First-principles data

Calculations on La4Rh3Si (Pmm2) with r2SCAN meta-GGA yield a magnetic moment of 0.00 μB per atom.
With r2SCAN+rVV10, we obtain for trigonal Cs<sub>3</sub>Tl<sub>2</sub>NpBr<sub>9</sub> (P-3m1) a hole mass (in the ab plane) of 0.74 m_e and a hole mass (along c) of 1.2 m_e.
With r2SCAN meta-GGA, we obtain for BaGaF5 (C2/c) a field gradient Vzz (Ba) of 2.69 ×10²¹ V/m², a field gradient's asymmetry (Ba) of 0.76, a quadrupole coupling size (Ba) of 15.4 MHz, a highest NQR line (Ba) of 8.39 MHz, a field gradient Vzz (Ga) of 9.50 ×10²¹ V/m² and a field gradient's asymmetry (Ga) of 0.76.
With r2SCAN meta-GGA, we obtain for Ca2Nb2O7 (P21) an electron effective mass of 2.00 electron masses.
Calculations on p-type conduction in monoclinic LaScGe<sub>2</sub>O<sub>7</sub> (C2) with HSE06 + SOC yield a Seebeck coefficient at 900 K (doping 1e+18 per cm³) of 811 μV/K, a Seebeck coefficient at 900 K (doping 1e+19 per cm³) of 613 μV/K, a Seebeck coefficient at 900 K (doping 1e+20 per cm³) of 414 μV/K and a Seebeck coefficient at 900 K (doping 1e+21 per cm³) of 219 μV/K.
With r2SCAN+rVV10, we obtain for monoclinic KLiY<sub>2</sub>Cl<sub>8</sub> (P2/m) a nearest neighbours (Li–Cl) of 2.54 Å, a nearest neighbours (Y–Cl) of 2.58 Å and a nearest neighbours (K–Cl) of 2.95 Å.
With r2SCAN meta-GGA, we obtain for tetragonal V<sub>2</sub>PtGa (P4/mmm) a unscreened plasma energy of free electrons of 5.12 eV, a least unscreened plasma energy over polarisations of 4.55 eV, a lowest plasmon of 15.44 eV, a plasmonic quality −ε1/ε2 at 633 nm of 0.06, a sunlight absorbed by an opaque piece of 41 % and a daylight through a 10 nm film of 22 %.
With r2SCAN meta-GGA, we obtain for cubic EuPb<sub>3</sub> (Pm-3m) an interband ε2 (0.5 eV) of 134, an interband ε2 (0.75 eV) of 111, an interband ε2 (1 eV) of 81, an interband ε2 (1.25 eV) of 64, an interband ε2 (1.5 eV) of 46 and an interband ε2 (2 eV) of 17.
Calculations on UIrSn (P-62m) with r2SCAN meta-GGA yield a volume of 21.5 Å³ per atom.
With r2SCAN meta-GGA, we obtain for rhombohedral Sc<sub>2</sub>InSb (R-3m) a density of states within about 0.2 eV of the Fermi level of 0.422 states/eV per atom and a mean Fermi velocity of 5.539 10⁵ m/s.
Calculations on Mg<sub>Ga</sub> in tetragonal AgGa<sub>3</sub>As<sub>2</sub>Se<sub>2</sub> (P-4m2) (2f position, fractional coordinates 0.5, 0.5, 0.26) with HSE06 hybrid DFT yield a transition level above valence band (0/-1) of 0.05 eV and a transition level below conduction band (0/-1) of 0.89 eV.
Calculations on Ca2RhB (C2/m) with r2SCAN+rVV10 yield an exfoliation energy of 80.0 meV/Å², an exfoliation energy of 241 meV/atom, a layer states at Fermi level of 0.59 per eV per atom, a layer work function of 3.43 eV and a layer thickness between outermost nuclei of 5.04 Å.
Calculations on SrYBO4 (P21/m) with r2SCAN meta-GGA yield a volume of 12.0 Å³ per atom.
With r2SCAN meta-GGA, we obtain for rhombohedral Ag<sub>3</sub>Au<sub>2</sub>Zn<sub>8</sub> (R-3m) a width of hyperbolic range of 0.00 eV and a mean interband ε2 from 800 to 2500 nm of 45.
Calculations on monoclinic Bi<sub>2</sub>O<sub>3</sub> (P2<sub>1</sub>/c) with r2SCAN meta-GGA yield a highest polar longitudinal frequency of 614 cm-1.
Calculations on conduction electrons in hambergite (Be<sub>2</sub>(BO<sub>3</sub>)(OH)) with HSE06 + SOC yield a highest power factor over relaxation time (300 K) of 3.2 ×10¹⁰ W/(m K² s) and a highest power factor over relaxation time (900 K) of 18 ×10¹⁰ W/(m K² s).
Calculations on Au2AgIn (I-4m2) with r2SCAN meta-GGA yield a reflectance (450 nm) of 75 %, a reflectance (550 nm) of 77 %, a reflectance (633 nm) of 79 % and a reflectance (650 nm) of 79 %.
Calculations on MgPd2Al2 (P-3m1) with r2SCAN meta-GGA yield an interband ε2 (0.5 eV) of 22, an interband ε2 (0.75 eV) of 17, an interband ε2 (1 eV) of 22, an interband ε2 (1.25 eV) of 15, an interband ε2 (1.5 eV) of 8.8 and an interband ε2 (2 eV) of 7.8.
With r2SCAN+rVV10, we obtain for Y2GeSe (I41/amd) an absorption of a small sphere in water (400 to 700 nm) of 15 μm²/μm³ and an absorption of a small sphere in water (700 to 1350 nm) of 6.5 μm²/μm³.
Calculations on orthorhombic LaMnN<sub>2</sub> (Pmmn) (for T = 600 K) with r2SCAN meta-GGA yield a lattice thermal conductivity within one 100 nm grain (a) of 2.8 W/(m K), a lattice thermal conductivity within one 100 nm grain (b) of 4.9 W/(m K) and a lattice thermal conductivity within one 100 nm grain (c) of 2.0 W/(m K).
Calculations on orthorhombic MgRhIn<sub>2</sub> (Cmcm) with r2SCAN meta-GGA yield a plasma frequency of 4.81 eV, a rms Fermi velocity of 6.95 ×10⁵ m/s, a resistivity times mean free path of 15.6 ×10⁻¹⁶ Ω m², a lowest plasma frequency of 3.44 eV, a highest plasma frequency of 5.62 eV and a resistivity times mean free path along best axis of 11.7 ×10⁻¹⁶ Ω m².
Calculations on monoclinic C<sub>3</sub>H<sub>5</sub>CuIN<sub>3</sub>S (P2<sub>1</sub>/c) with HSE06 hybrid DFT yield a calculated least direct gap of 3.76 eV, a calculated band gap with spin-orbit coupling of 3.67 eV and a calculated least direct gap with spin-orbit coupling of 3.70 eV.
Calculations on rhombohedral Pb<sub>3</sub>CdS<sub>2</sub>Se<sub>2</sub> (R3m) (-4.5% [11-20] uniaxial strain) with r2SCAN meta-GGA yield a volume of 26.4 Å³ per atom.
With PET-MAD-S 1.6+D3(BJ) (machine-learned potential), we obtain for orthorhombic Al<sub>2</sub>NP (Pmma) (remark: without LO-TO splitting) a highest zone-center phonon of 770 cm⁻¹.
With r2SCAN+rVV10, we obtain for tetragonal MnAl<sub>2</sub>Te<sub>4</sub> (I-42m) a Curie Weiss temperature of -55 K.
With r2SCAN+rVV10, we obtain for monoclinic Y<sub>4</sub>CP (C2/c) an electrons per atom (filled shells, Y 4d) of 1.9, an electrons per atom (filled shells, C 2p) of 3.4, a band centre from the Fermi level (filled shells, C 2p) of -2.02 eV, an electrons per atom (filled shells, P 3p) of 3.9 and a band centre from the Fermi level (filled shells, P 3p) of -3.00 eV.
With HSE06 + SOC, we obtain for conduction electrons in monoclinic TaNbO<sub>5</sub> (Cc) a Seebeck coefficient at 600 K (doping 1e+18 per cm³) of -642 μV/K, a Seebeck coefficient at 600 K (doping 1e+19 per cm³) of -444 μV/K, a Seebeck coefficient at 600 K (doping 1e+20 per cm³) of -253 μV/K and a Seebeck coefficient at 600 K (doping 1e+21 per cm³) of -102 μV/K.
Calculations on Ba2Cd(HPO4)2(H2PO4)2 (P21/c) with r2SCAN meta-GGA yield a formation energy of -2.18 eV per atom.
With r2SCAN+rVV10, we obtain for SiSb4Se7 (P-3m1) (on the lattice of SiBi4Se7) a mean distance to the nearest neighbour of 2.824 Å and a mean distance from the Sb site to its 6 nearest neighbours of 2.918 Å.
Calculations on monoclinic Na<sub>2</sub>TiO<sub>2</sub>F (C2/m) with r2SCAN+U yield an electron effective mass of 3.50 electron masses.
Calculations on rhombohedral MgMn(CO<sub>3</sub>)<sub>2</sub> (10-11) (R-3) (terminated by half a plane of MgO<sub>2</sub> over CO, from the bulk band edges) with r2SCAN+U yield a surface ionization energy of 6.11 eV.
With r2SCAN+rVV10, we obtain for amorphous Ti65Zr27Si8 oxide (remark: a learned potential made the glass) a density of 4.320 g/cm³, a Young's modulus of 120.869 GPa, a mean coordination of the cations of 5.802, a mean bond length of 1.989 Å and a formation energy of -3.353 eV/atom.